Calculated properties

Task: estimate the PET-OMat-S (machine-learned potential) result for intermetallic TaPtAl in F-43m.
Answer: K0 165 GPa

Task: estimate the r2SCAN meta-GGA result for Ba3CaPt2O9 in C2/c.
Answer: total magnetic moment per atom 0.13 μ_B/atom

Q: What does r2SCAN+D3 give for amorphous Si–Se (20 at.% Si and 80 at.% Se) (remark: a learned potential made the glass)?
A: The formation energy per atom is -0.210 eV per atom.

Q: What does r2SCAN with HSE06 band edges give for N incorporated on the O sublattice (NO) in LiCuCO3 in P21/c (Wyck. 4e, frac. coords [0.14, -0.0, 0.32]) (remark: further charges may be stable)?
A: The unpaired-electron count n_unp at a net charge of 0 is 1 and the unpaired-electron count n_unp at a net charge of -1 is 0.00.